Calculated properties

Ba₄Se₃S (R-3m, rhombohedral), T = 300 K
functional: r2SCAN+rVV10
lattice thermal conductivity (a): 5.7 W/(m K)
lattice thermal conductivity (b): 5.7 W/(m K)
lattice thermal conductivity (c): 5.6 W/(m K)

Ba₃Sr₃NbO₈ (R-3m, rhombohedral), T = 300 K
functional: r2SCAN
remark: metallic, and in good metals electrons carry most of the heat; the lattice part leaves out scattering by electrons, so may be too high
lattice thermal conductivity (a): 1.3 W/(m K)
lattice thermal conductivity (b): 1.3 W/(m K)
lattice thermal conductivity (c): 1.6 W/(m K)